Computed values

With SOGGA, we obtain for NbZr₂ (P6/mmm) a lowest zone-centre optic mode frequency (negative when imaginary) of -28.20 cm^-1.

With r2SCAN, we obtain for Al₃NAs₂ (I-4m2) (under 16 GPa pressure) a lowest zone-centre optic mode frequency (negative when imaginary) of 73.92 cm^-1.

With r2SCAN, we obtain for Ba₄Au₃ (C2/m) a density of states at the Fermi level of 0.66 per eV per atom.

With r2SCAN+rVV10, we obtain for Y₈Bi₃AsTe₄ (R-3m) an absorption cross section per unit volume of a small sphere in water from 400 to 700 nm of 11 μm²/μm³ and an absorption cross section per unit volume of a small sphere in water from 700 to 1350 nm of 15 μm²/μm³.